First-principles data

When monoclinic RhTh3Te2 (space group C2/m) is calculated with r2SCAN+rVV10, the volume of the unit cell (24 atoms) is 725.8 Å³.

When tetragonal Ra2BiCoO6 (space group I4/mmm) is calculated with r2SCAN+U, the volume of the unit cell (Z = 2) is 296.8 Å³.